- amorphous AlMgO (atomic ratio Al:Mg:O = 28.6:14.3:57.1): r2SCAN (remark: a learned potential made the glass) static dielectric constant 8.49, electronic dielectric constant 2.80
- Hf₅Se₄ [I4/m], (110) facet, film 21.9 angstroms in thickness: r2SCAN work function 3.4 eV
- HoFe2Si2 [I4/mmm]: r2SCAN bulk modulus 134 GPa
- rubidium metaphosphate [P2₁/c]: r2SCAN shear modulus 14.8 GPa, Young's modulus 38.0 GPa, Poisson ratio 0.28, density 3.29 g/cm³, hydrostatic bulk modulus 28.4 GPa, universal anisotropy index 1.6
- P [P-3m1], at 300 K: r2SCAN+rVV10 lattice thermal conductivity within one 100 nm grain (a) 50 W/(m K), lattice thermal conductivity within one 100 nm grain (b) 50 W/(m K), lattice thermal conductivity within one 100 nm grain (c) 2.6 W/(m K)
- Nb₃N₂ [R-3c]: r2SCAN reflectance (450 nm) 50 %, reflectance (550 nm) 50 %, reflectance (633 nm) 56 %, reflectance (650 nm) 56 %
- MnInHfS₃ [Cmcm], calculated at 300 K: r2SCAN median speed (heat carriers along the best direction) 1.5 km/s, median lifetime (heat carriers along the best direction) 1.6 ps
- Pa-3 SrN2O6(110) on P63mc CdSe(11-20): r2SCAN+rVV10 with HSE06 band edges valence offset (film less substrate) -3.41 eV, conduction offset (film less substrate) 0.914 eV
- La₂IrPdGe₄ [Amm2]: r2SCAN plasma frequency 4.15 eV, rms Fermi velocity 5.31 ×10⁵ m/s, resistivity times mean free path 16.4 ×10⁻¹⁶ Ω m², lowest plasma frequency 2.26 eV, highest plasma frequency 4.85 eV, resistivity times mean free path along best axis 12.4 ×10⁻¹⁶ Ω m²
- CdMgSe (88.6% Cd) [P6₃mc], random-alloy phase: r2SCAN+rVV10 mean nearest neighbour distances (Cd–Se) 2.64 Å, mean nearest neighbour distances (Mg–Se) 2.57 Å
- hexagonal Ti₂AlN(0001) on cubic zinc aluminate (111): r2SCAN+rVV10 shortest distance across 2.07 Å
- AlTiO3 [R32]: r2SCAN density 4.29 g/cm³, energy above competing phases 77 meV/atom, cohesive energy 6.52 eV/atom
- Na₂UTe₂O₁₀ [C2/m]: r2SCAN nearest neighbours (Te–O) 1.80 Å, nearest neighbours (U–O) 1.81 Å, nearest neighbours (Na–O) 2.33 Å
- Ga₂AlTe₃ [C2/m]: r2SCAN with spin-orbit coupling inversion energy by r2SCAN (negative if inverted) 1.25 eV
- Fe₅Ga₃Sn₂ [Cmcm]: r2SCAN plasma frequency 4.03 eV, rms Fermi velocity 4.31 ×10⁵ m/s, resistivity times mean free path 17.1 ×10⁻¹⁶ Ω m², lowest plasma frequency 3.39 eV, highest plasma frequency 4.94 eV, resistivity times mean free path along best axis 12.1 ×10⁻¹⁶ Ω m²
- amorphous SiAlZrSrON (17.2 at.% Si, 9.4 at.% Al, 9.4 at.% Zr, 4.9 at.% Sr, 33.1 at.% O and 26 at.% N): r2SCAN+rVV10 (remark: a learned potential made the glass) harmonic heat capacity (500 K) 0.710 J/(g K), harmonic heat capacity (600 K) 0.748 J/(g K)
- hexagonal palladium silicide (10-10) on hexagonal gadolinium indate (11-20), coincidence cell 2: r2SCAN+rVV10 (remark: this method failed a lab check: work of separation) work of separation 1.76 J/m²
- HfAg [P4/nmm]: r2SCAN states at the Fermi level 0.53 per eV per atom
- Ru5Pt [P-62m]: r2SCAN bulk modulus 330 GPa
- CoPd₂Sn₄ [R-3m]: r2SCAN (remark: metallic, and in good metals electrons carry most of the heat) bulk over shear modulus 2.85, longitudinal sound speed 3.98 km/s, transverse sound speed 1.95 km/s, mean sound speed 2.19 km/s, Debye temperature 239 K, minimum lattice thermal conductivity 0.59 W/(m K)
- strontium hydride chloride [P4/nmm]: r2SCAN+rVV10 shear modulus 28 GPa, Young's modulus 69 GPa
- C₄H₉FNO₃P [P2₁2₁2₁]: r2SCAN+rVV10 mean Bader basin volume (C) 7.6 Å³, mean Bader basin volume (H) 4.7 Å³, mean Bader basin volume (P) 3.6 Å³, mean Bader basin volume (O) 17.4 Å³, mean Bader basin volume (N) 12.4 Å³, mean Bader basin volume (F) 14.6 Å³
- Rb₂FePu₃O₁₂ [C2/m]: r2SCAN sizes of spin moments (with spin-orbit coupling, Fe) 3.70 μB, net spin moment (with spin-orbit coupling) 9.70 μB per formula unit
- cubic cadmium sulfide (100) with a tetragonal magnesium silicon arsenide (001) overlayer, coincidence cell 2: HSE06 (remark: not checked against measurements) valence offset (film less substrate) 0.97 eV, conduction offset (film less substrate) 0.61 eV
- boron monoselenide [P-3m1], two-dimensional (2D) nanosheet, layer count 1: HSE06+D3 cleavage energy 0.2 J/m2
- BaSnSi₃O₉ [P-6c2]: r2SCAN compliances at 0 K (S11 + S12) 5.30 1/TPa, compliances at 0 K (S13) -2.21 1/TPa, compliances at 0 K (S33) 6.86 1/TPa
- ScNbIr₂Sb₂ [Pmn2₁], electron carriers: HSE06+SOC highest power factor over relaxation time (300 K) 6.5 ×10¹⁰ W/(m K² s), highest power factor over relaxation time (600 K) 18 ×10¹⁰ W/(m K² s), highest power factor over relaxation time (900 K) 27 ×10¹⁰ W/(m K² s)
- Gd₁₁Y₅O₂₄ [C2]: r2SCAN and HSE06 electronic permittivity 3.68, ionic permittivity 9.90, refractive index 1.92, birefringence 0.001, reflectance below the gap 0.099, electronic polarisability 69.8 Å³ per formula unit
- LiScTe₂ [P-3m1]: LDA bulk modulus 42 GPa
- RbDyO₂ [R-3m], rubidium-site vacancy: r2SCAN with HSE06 band edges (remark: further charges may be stable; 4f levels left out) transition level above valence band (0/-1) 0.85 eV, transition level below conduction band (0/-1) 4.23 eV
- InIBr2 [P-1]: r2SCAN+rVV10 energy of formation -0.9 eV/atom
- cesium tetrathioarsenate [Pnma], arsenic-on-sulfur antisite, Wyckoff position 8d at (0.17, 0.59, 0.96): r2SCAN+rVV10 with HSE06 band edges zero phonon line (hole capture at charge -1) 2.19 eV, relaxation energy (hole capture at charge -1) 0.48 eV, mean phonon energy (hole capture at charge -1) 31 meV, lower bound on the Huang Rhys factor (hole capture at charge -1) 15.9, classical barrier to nonradiative capture (hole capture at charge -1) 1.49 eV, emission peak if radiative (hole capture at charge -1) 1.70 eV